Computed values

r²SCAN run on chalcopyrite AgGaS2, (001) biaxial strain, ε∥ = -4.5%, ε⊥ = 0 finished: elastic strain energy = 46.48 meV atom⁻¹, mean biaxial stress (tension positive) = -8.568 GPa
MACE-MPA-0 (machine-learned potential) run on cubic TaC, uniaxially strained by -0.8% along [110] finished: elastic strain energy = 1.144 meV atom⁻¹, stress along the uniaxial loading direction (positive for tension) = -4.124 GPa
PBEsol run on CoBi2O6 (P-31m), +1.6% uniaxial strain along [0001] finished: elastic strain energy = 0.291 meV atom⁻¹
GFN1-xTB (tight binding) run on SiC (P3m1), -1.5% (11-20) biaxial strain finished: elastic strain energy = 7.419 meV atom⁻¹, mean biaxial stress (tension positive) = -7.134 GPa
SevenNet-0 (machine-learned potential) run on Ga3AlN3As (Pm), (001) biaxial strain, ε∥ = +2.4%, ε⊥ = 0 finished: elastic strain energy = 11.51 meV atom⁻¹, mean biaxial stress (tension positive) = 5.126 GPa
MACE-MPA-0 (machine-learned potential) run on C (C2/m), uniaxially strained by -1% along [100] finished: elastic strain energy = 2.238 meV atom⁻¹, stress along the uniaxial loading direction (positive for tension) = -11.79 GPa
PET-MAD-S 1.6 (machine-learned potential) run on Ag4Ge2S4TeSe (Cm), -1% (001) biaxial strain finished: elastic strain energy = 1.132 meV atom⁻¹, mean biaxial stress (tension positive) = -0.700 GPa
r²SCAN run on BeZn4SeTe4 (Imm2), +1% (100) biaxial strain finished: elastic strain energy = 1.780 meV atom⁻¹, mean biaxial stress (tension positive) = 1.079 GPa
PBEsol run on RhAsSe (P2_13), +1.5% (111) biaxial strain finished: elastic strain energy = 6.242 meV atom⁻¹, mean biaxial stress (tension positive) = 3.763 GPa
PET-OMAD-S+D3(BJ) (machine-learned potential) run on In5GaSe3S3 (P3m1), (0001) biaxial strain, ε∥ = +2.25%, ε⊥ = 0 finished: elastic strain energy = 7.984 meV atom⁻¹, mean biaxial stress (tension positive) = 2.159 GPa
PBEsol run on Cd4SSeTe2 (R3m), +1% (0001) biaxial strain finished: elastic strain energy = 1.447 meV atom⁻¹, mean biaxial stress (tension positive) = 0.767 GPa
PET-OMat-S (machine-learned potential) run on R-Nb2O5, uniaxially strained by -1% along [001] finished: elastic strain energy = 0.893 meV atom⁻¹, stress along the uniaxial loading direction (positive for tension) = -1.969 GPa
PBEsol run on Bi2Te2O7 (C2/m), uniaxially strained by +1% along [100] finished: elastic strain energy = 0.570 meV atom⁻¹, stress along the uniaxial loading direction (positive for tension) = 1.136 GPa
MACE-MPA-0 (machine-learned potential) run on Mn3Si (Fm-3m), uniaxially strained by -0.5% along [111] finished: elastic strain energy = 0.253 meV atom⁻¹, stress along the uniaxial loading direction (positive for tension) = -1.500 GPa
PET-MAD-S 1.6+D3(BJ) (machine-learned potential) run on TiSn3S3Se5 (P3m1), uniaxially strained by +1.6% along [1-100] finished: elastic strain energy = 1.915 meV atom⁻¹, stress along the uniaxial loading direction (positive for tension) = 1.568 GPa
r²SCAN run on ordered Cd0.8Hg0.2O (C2/m), +2.4% (001) biaxial strain finished: elastic strain energy = 7.593 meV atom⁻¹, mean biaxial stress (tension positive) = 3.727 GPa
r²SCAN run on delafossite CuAlO2 (R-3m), -0.8% uniaxial strain along [11-20] finished: elastic strain energy = 0.586 meV atom⁻¹, stress along the uniaxial loading direction (positive for tension) = -2.387 GPa
PET-OMat-S (machine-learned potential) run on SnSi4Ge2C (Cm), -1.5% (001) biaxial strain finished: elastic strain energy = 4.213 meV atom⁻¹, mean biaxial stress (tension positive) = -2.331 GPa
MACE-MPA-0 (machine-learned potential) run on Cr3N2 (R-3m), uniaxial ε_[1-100] = -2.4%, ε⊥ = 0 finished: elastic strain energy = 6.293 meV atom⁻¹, stress along the uniaxial loading direction (positive for tension) = -10.02 GPa
PBEsol run on ordered Sc0.75Al0.25N (I4/mmm), +0.5% (001) biaxial strain finished: elastic strain energy = 0.627 meV atom⁻¹, mean biaxial stress (tension positive) = 2.156 GPa
r²SCAN run on ordered HgSe0.8Te0.2 (R3m), +3% (0001) biaxial strain finished: elastic strain energy = 13.19 meV atom⁻¹, mean biaxial stress (tension positive) = 2.239 GPa
MACE-MPA-0 (machine-learned potential) run on NbSi2 (Cmcm), +1.2% biaxial strain in the (001) plane finished: elastic strain energy = 2.866 meV atom⁻¹, mean biaxial stress (tension positive) = 2.598 GPa
EAM (force field) run on Ta8W (I4/mmm), +3.6% [100]/[001] shear strain finished: elastic strain energy = 6.451 meV atom⁻¹, shear stress component = 3.242 GPa
r²SCAN run on Sc3In2Al2N7 (R-3m), (0001) biaxial strain, ε∥ = +2%, ε⊥ = 0 finished: elastic strain energy = 14.35 meV atom⁻¹, mean biaxial stress (tension positive) = 10.15 GPa
rVV10 run on CaClI (C2/m), uniaxially strained by +1.5% along [001] finished: elastic strain energy = 0.727 meV atom⁻¹, stress along the uniaxial loading direction (positive for tension) = 0.457 GPa
LDA run on wurtzite GaN (P6_3mc), +4.5% [1-100]/[11-20] shear strain finished: elastic strain energy = 7.758 meV atom⁻¹, shear stress component = 4.936 GPa
PBEsol run on SrTiO3 (P2_1/m), uniaxially strained by +3% along [001] finished: elastic strain energy = 2.743 meV atom⁻¹, stress along the uniaxial loading direction (positive for tension) = 1.857 GPa
r²SCAN run on NaLa2TaO6 (P2_1/c), +0.8% (100) biaxial strain finished: elastic strain energy = 0.997 meV atom⁻¹, mean biaxial stress (tension positive) = 1.598 GPa
PBEsol run on AcBr2I (Cmcm), uniaxially strained by +1% along [010] finished: elastic strain energy = 0.276 meV atom⁻¹, stress along the uniaxial loading direction (positive for tension) = 0.256 GPa
SevenNet-l3i5 (machine-learned potential) run on V2IrNi2Si4 (P3m1), uniaxially strained by -1% along [0001] finished: elastic strain energy = 0.365 meV atom⁻¹, stress along the uniaxial loading direction (positive for tension) = -0.848 GPa
PET-OMAD-S (machine-learned potential) run on ordered PbS0.4Se0.6 (I4/mmm), -1.5% (001) biaxial strain finished: elastic strain energy = 5.590 meV atom⁻¹, mean biaxial stress (tension positive) = -2.280 GPa
PET-OMat-S (machine-learned potential) run on Y2Ni2Zn (Immm), +1.5% [100]/[010] shear strain finished: elastic strain energy = 0.653 meV atom⁻¹, shear stress component = 0.761 GPa